Simulation summary

* Cl4HfHg in No. 15: r²SCAN, averaged at 300 K average hole effective mass 1.34 m0
* F3LiSn in No. 36: HSE06+D3 calculated min. direct gap 4.95 eV, mass per unit volume 4.61 g/cm^3, decomposition energy ΔEd (compound minus competing phases) 33 meV per atom
* InGaSe2 in R3m, sheet, 3 layers: PBE+D3(BJ) energy of cleavage 0.32 J m-2
* AlBr2F in No. 36: r²SCAN E_f -2.06 eV per atom
* RbKTe in P4/nmm: DD-RSH-CAM with spin-orbit coupling calculated energy by which the lowest direct gap exceeds the band gap with the DD-RSH-CAM functional 0.00 eV
* PdSn2Yb in No. 63: r²SCAN ρ(300 K) 21.6 uOhm cm
* F7LaPb2 in No. 166: r²SCAN+rVV10 average volume per atom 15.7 Å^3/atom
* Ca3Ge3Sr2 in No. 121: r²SCAN E_f -0.70 eV per atom